Computed values

Ca₂Mg₃Zn (space group P6₃/mmc, No. 194) was studied in r2SCAN meta-GGA, where its volume of the conventional unit cell equals 308.3 Å³ and its number of atoms in the cell equals 12.